Sn4Te3Se (P2/c); r2SCAN+rVV10; Sn 5s partial density of states at the Fermi level per eV per Sn atom: 0.00; Sn 5p partial density of states at the Fermi level per eV per Sn atom: 0.005; Te 5s partial density of states at the Fermi level per eV per Te atom: 0.001; Te 5p partial density of states at the Fermi level per eV per Te atom: 0.001; Se 4p partial density of states at the Fermi level per eV per Se atom: 0.001
α-Al2O3 (R-3c), Zn on Al's site, in the growth that favours it most; r2SCAN with HSE06 band edges (remark: further charges may be stable); charge-state 0 formation energy (EF at the VB maximum): 2.25 eV; charge-state -1 formation energy (EF at the VB maximum): 4.29 eV